Simulation summary

At the r²SCAN level, Mg3Hg4STe6 (space group R3m) shows a volume of the conventional unit cell (hexagonal axes, Z = 3) of 1392 Å³ and a volume per atom of 33.14 Å³.
According to GGA-PBEsol, rhodochrosite (manganous carbonate) has a volume of the conventional unit cell (hexagonal axes, Z = 6) of 300.1 Å³.
At the HSE level, hexagonal CsLiWO₄ (lithium cesium tungstate) (space group P6₃) shows a unit-cell volume of 870.2 Å³ and a number of atoms in the cell of 42.
According to r²SCAN, HfPt2Si2 (space group I4/mmm) has a unit-cell volume (10 atoms) of 159.0 Å³.